First-principles data

Q: What does DFT-PBEsol give for orthorhombic LiNaO$_{2}$ in Cmmm, orthorhombic?
A: The volume of the unit cell is 199.8 Å³ and the number of formula units Z is 4.

Task: estimate the r2SCAN+D3(BJ) result for triclinic AuF$_{6}$Zr in P$\bar{1}$, triclinic.
Answer: volume of the unit cell 120.8 Å³ and number of formula units Z 1

Q: What does DFT (r2SCAN) give for La2MgSi2Te2 in R-3m?
A: The volume of the unit cell (hexagonal axes, 21 atoms) is 556.5 Å³.

Task: estimate the r2SCAN+rVV10 result for Rb2HgSe2 in Ibam.
Answer: volume of the unit cell 696.0 Å³ and number of formula units Z 4

Task: estimate the PET-OMAD-S (machine-learned potential) result for monoclinic MgPbSn$_{2}$Te$_{4}$ in P2/m, monoclinic.
Answer: volume of the unit cell 243.9 Å³ and number of atoms in the cell 8

Task: estimate the DFT (LDA) result for CoF2 in P42/mnm.
Answer: volume of the unit cell (6 atoms) 64.52 Å³

Q: What does DFT (r2SCAN) give for monoclinic CsLi$_{2}$RbSe$_{4}$Zr in P2, monoclinic?
A: The volume of the unit cell is 282.9 Å³ and the number of formula units Z is 1.

Q: What does DFT (r2SCAN) give for rhombohedral H$_{6}$RhY in R$\bar{3}$m, rhombohedral?
A: The volume of the unit cell (hexagonal axes) is 197.3 Å³, the number of formula units Z is 3 and the volume per atom is 8.220 Å³.